First-principles data

r²SCAN run on Cu3Mg2AsO6 (space group R-3c) finished: unit-cell volume (hexagonal axes, 72 atoms) = 789.1 Å³
MACE-MPA-0+D3(BJ) (machine-learned potential) run on ε-InSe (space group P-6m2) finished: unit-cell volume = 241.5 Å³, number of atoms in the cell = 8
PET-MAD-S 1.6+D3(BJ) (machine-learned potential) run on tetragonal barium zirconium titanium oxide (Ba2ZrTiO6) (space group No. 123) finished: unit-cell volume = 136.5 Å³, number of formula units Z = 1
r²SCAN run on AlSiAsO6 (space group P42nm) finished: unit-cell volume = 153.2 Å³, number of formula units Z = 2
r²SCAN run on orthorhombic Mg6Rh5Pd intermetallic (space group No. 65) finished: unit-cell volume = 356.6 Å³, number of atoms in the cell = 24, volume per atom = 14.86 Å³
r²SCAN run on tetragonal titanium cobalt gallium carbide (Ti5Co2GaC5) (space group No. 123) finished: unit-cell volume (Z = 1) = 138.3 Å³, volume per atom = 10.64 Å³
r²SCAN+SOC run on YAu2Ge2 (space group I4/mmm) finished: unit-cell volume = 196.6 Å³, number of formula units Z = 2, volume per atom = 19.66 Å³
r²SCAN run on Cr2Ga3Si (space group Aem2) finished: unit-cell volume (144 atoms) = 2167 Å³
r²SCAN run on tetragonal Ba2Zn2BiSbF2 (space group No. 99) finished: unit-cell volume = 197.3 Å³, number of formula units Z = 1
r²SCAN run on hexagonal lithium nickel phosphide (Li5Ni9P7) (space group No. 174) finished: unit-cell volume (21 atoms) = 250.9 Å³, volume per atom = 11.95 Å³
PBE run on tetragonal barium lead ruthenium oxide (BaPbRu2O6) (space group No. 125) finished: unit-cell volume (Z = 2) = 260.6 Å³, volume per atom = 13.03 Å³
r²SCAN run on tetragonal LaPtAl intermetallic (space group No. 129) finished: unit-cell volume = 133.0 Å³, number of formula units Z = 2, volume per atom = 22.16 Å³
r²SCAN+rVV10 run on orthorhombic neodymium indium telluride (Nd2InTe) (space group No. 63) finished: unit-cell volume (16 atoms) = 496.6 Å³, volume per atom = 31.04 Å³
PET-OMat-S (machine-learned potential) run on tetragonal Na2LiPSe4 (space group No. 82) finished: unit-cell volume (Z = 2) = 406.7 Å³
r²SCAN+U run on monoclinic LiNiFeV2O8 (space group No. 8) finished: unit-cell volume = 290.9 Å³, number of formula units Z = 2
SevenNet-l3i5 (machine-learned potential) run on rhombohedral MgSnO3 (magnesium metastannate) (space group No. 155) finished: unit-cell volume (hexagonal axes, Z = 6) = 351.4 Å³
r²SCAN run on trigonal Pb2Zn2Se2TeS (space group No. 156) finished: unit-cell volume = 243.0 Å³, number of atoms in the cell = 8
r²SCAN run on orthorhombic zirconium nitride (Zr8N9) (space group No. 63) finished: unit-cell volume = 827.6 Å³, number of atoms in the cell = 68, volume per atom = 12.17 Å³
vdW-DF3-opt2 run on GaTe (space group R-3m) finished: unit-cell volume (hexagonal axes) = 367.2 Å³, number of formula units Z = 6, volume per atom = 30.60 Å³
r²SCAN+U run on CuZnAuO4 (space group Imma) finished: unit-cell volume (28 atoms) = 360.6 Å³
LDA run on monoclinic scandium indium bismuth oxide (Sc2InBiO6) (space group No. 8) finished: unit-cell volume = 244.8 Å³, number of formula units Z = 2
PBEsol run on Ca4MgZn3 (space group I4/mmm) finished: unit-cell volume (32 atoms) = 799.3 Å³, volume per atom = 24.98 Å³
PET-OMat-S (machine-learned potential) run on Y2IrRh (space group Fm-3m) finished: unit-cell volume (16 atoms) = 322.6 Å³
r²SCAN run on cubic MgHfIrZn intermetallic (space group No. 216) finished: unit-cell volume = 264.0 Å³, number of formula units Z = 4, volume per atom = 16.50 Å³